Computed values

Calculations on Sc2VPO8 (I-4m2, no. 119) (at 6 GPa) with vdW-DF3-opt2 yield a hole effective mass (harmonic mean over directions) of 4.932 m_e.
Calculations on CsHS3 (P2_1, no. 4) with GGA-PBEsol (remark: doubtful) yield a hole effective mass (harmonic mean over directions) of 2.542 m_e.
Calculations on B2PN (I-42d, no. 122) with LDA yield a hole effective mass (harmonic mean over directions) of 0.746 m_e, a Voigt–Reuss–Hill shear modulus of 233.2 GPa, a polycrystalline Young's modulus (Hill) of 534.9 GPa, a C11 of 512.3 GPa and a C12 of 121.3 GPa.
Calculations on MgLa2Te4 (R-3m, no. 166) with optB88-vdW yield a hole effective mass (harmonic mean over directions) of 0.631 m_e.
With mBEEF, we obtain for MgSnF6 (Fm-3m) (remark: doubtful) a hole effective mass (harmonic mean over directions) of 2.935 m_e.
With r2SCAN+rVV10, we obtain for Te2Se (P6_3mc, no. 186) (-1.5% [0001] uniaxial strain) a hole effective mass (harmonic mean over directions) of 0.265 m_e, an E(ε) − E(0) of 0.628 meV/atom and a uniaxial stress σ (positive in tension) of -0.416 GPa.
Calculations on Be2Hg2Zn3Te7 (R3m, no. 160) with r2SCAN+rVV10 yield a hole effective mass (harmonic mean over directions) of 0.258 m_e.
With BEEF-vdW, we obtain for MgY2Te4 (R-3m, no. 166) a hole effective mass (harmonic mean over directions) of 0.737 m_e, a Voigt–Reuss–Hill shear modulus of 11.13 GPa, a polycrystalline Young's modulus (Hill) of 27.43 GPa, a C11 of 58.78 GPa and a C12 of 14.23 GPa.